Simulation summary

| Formula | Symmetry | Method | Remark | Total spin moment [μB/formula unit] |
|---|---|---|---|---|
| MnCoSn4 | I422, #97 | r2SCAN meta-GGA | - | 0.00 |
| Na2(OH)I | C2/m, #12 | DFT (PBE) | - | 0.00 |
| K5Na3S4 | P-42m | HSEsol | - | 0.00 |
| KNiCoF6 | P4mm, #99 | r2SCAN+U | - | 0.00 |
| Cu2Mn2AsSb | P4mm, #99 | r2SCAN meta-GGA | not the ground state | 8.10 |
| MnCoSb2 | Pmma, #51 | r2SCAN meta-GGA | - | 0.00 |
| V13O16 | Fmm2, #42 | SCAN | the magnetic order is undecided | 5.90 |
| rhombohedral potassium metaniobate | - | r2SCAN+rVV10 | - | 0.00 |
| Bi3In3O2F14 | Pc, #7 | r2SCAN+rVV10 | - | 0.00 |
| HfTi2CrC4 | C2/m | DFT-LDA | another spin order may be lower | 1.19 |
| MnFeCo3NiPd2 | C2/m, #12 | DFT (PBEsol) | another spin order may be lower | 12.08 |
| WCo2Cu | P3m1 | r2SCAN meta-GGA | another spin order may be lower | 3.26 |
| Cs2HgSiO4 | C2, #5 | r2SCAN+rVV10 | - | 0.00 |
| MgGeS2 | R-3m | r2SCAN meta-GGA | - | 0.00 |
| Y3SbSe3 | I4_132, #214 | r2SCAN+rVV10 | - | 0.00 |
| Sr2MnHgO2Se2 | Cm, #8 | HSEsol | - | 0.00 |
| SrCaFe2As2F2 | P4mm, #99 | r2SCAN meta-GGA | - | 0.00 |
| Ag2Pd2RhO6 | C2/m, #12 | r2SCAN meta-GGA | - | 0.00 |
| ScCrN2 | R-3m | r2SCAN+rVV10 | - | 0.00 |
| LiTiIrAl | F-43m, #216 | r2SCAN meta-GGA | - | 0.6 |
| Ti8Pt8Si7Sb | F-43m, #216 | r2SCAN meta-GGA | - | 0.00 |
| NiAsO3 | P1, #1 | r2SCAN+U | - | 0.00 |
| ZrCoGe | P-62m, #189 | r2SCAN meta-GGA | - | 0.00 |
| Mn4Ta2O9 | P-3c1, #165 | r2SCAN meta-GGA | - | 0.00 |
| Rb2MgMnF6 | P4/mmm | HSE06 hybrid DFT | not the ground state | 5.0 |
| Pd2PtCd | Cmmm, #65 | r2SCAN meta-GGA | - | 0.00 |
| AlGeO3 | C2/m, #12 | HSE06 hybrid DFT | - | 0.00 |
| bismuth tungsten oxide (Bi2WO6) | Aea2, #41 | r2SCAN meta-GGA | - | 0.00 |
| Pt5Ag6 | C2/m, #12 | r2SCAN meta-GGA | - | 0.00 |
| La3MoAs5 | P6_3/m, #176 | r2SCAN+rVV10 | the magnetic order is undecided | 1.69 |
| Cs2AgAmCl6 | Fm-3m, #225 | r2SCAN+rVV10 | - | 0.00 |
| Cs4Mn3CoF12 | R-3m, #166 | r2SCAN meta-GGA | another spin order may be lower | 2.0 |